DFT results

Formula & Symmetry & Case & Theory & Result \\
\hline
ScOBr & Pmmn & at 300 K & r²SCAN+rVV10 & frequency below which heat is carried in 100 nm grains (50%) 129 cm-1; frequency below which heat is carried in 100 nm grains (90%) 434 cm-1 \\
C2 Ca1 Fe1 Ir1 & No. 8 & - & r²SCAN & elastic constant (C44) 124 GPa; elastic constant (C55) 21.2 GPa; elastic constant (C66) 31.2 GPa; elastic constant (C15) 9.6 GPa; elastic constant (C25) -36.6 GPa; elastic constant (C35) -15.6 GPa \\
F6 Li1 Ni1 Pd1 & No. 102 & - & r²SCAN+U & volume 11.3 Å³ per atom \\
Sn1 Ta1 Ti2 & No. 131 & ε$_{biax}$ = +2% in the (001) plane, all other strains zero & HLE17 & computed band gap 0.00 eV \\